First-principles data

We ran r2SCAN on orthorhombic SrNiSn3 (Pmn2_1, orthorhombic) and found that its interband contribution to ε_2 at 0.5 eV is 53, its interband contribution to ε_2 at 0.75 eV is 43, its interband contribution to ε_2 at 1 eV is 43, its interband contribution to ε_2 at 1.25 eV is 45, its interband contribution to ε_2 at 1.5 eV is 33 and its interband contribution to ε_2 at 2 eV is 28.
We ran r2SCAN on Au3SiBi (Imma) and found that its interband contribution to ε_2 at 3 eV is 12 and its interband contribution to ε_2 at 5 eV is 5.7.